Computed values

crystal	symmetry	case	method	remark	formation energy from the elements [eV per atom]
Ag2VI3O11	Pbca, no. 61	-	revPBE	-	-0.53
MgPb2SnSe4	C2/m, no. 12	-	r²SCAN	-	-0.78
LaPt2Ga	P6_3/mmc, no. 194	-	r²SCAN	-	-1.07
YSc2Ni	Cmcm, no. 63	-	r²SCAN	-	-0.21
Mg2ZnCdO4	I-4, no. 82	-	r²SCAN	-	-2.11
Ti4CrWAl2Ga2	Pm	4 + 4 superlattice	LDA	doubtful: it includes the strain energy of another functional's geometry	-0.20
LaRhCuGa2	P4/nmm, no. 129	-	r²SCAN	-	-0.69
Ba2HgBiAs	Cmc2_1, no. 36	-	r2SCAN+rVV10	-	-1.00
Y2FeAl2Ga4	I4/mmm, no. 139	-	r²SCAN	-	-0.51
Y4FeIn	C2/c, no. 15	-	r²SCAN	-	-0.16
LaY3Ge3	R3c, no. 161	-	HSEsol	-	-0.99
Sc3Ag4Si4	Immm, no. 71	-	r²SCAN	-	-0.40
Y2ReC2	Pnma, no. 62	-	r²SCAN	-	-0.55
Ti3VO6	Cc, no. 9	-	r²SCAN	-	-3.04
K3Sm2ErSe6	C2/m, no. 12	-	r2SCAN+rVV10	-	-2.05
GaAlTe3	Cc, no. 9	-	r²SCAN	-	-0.47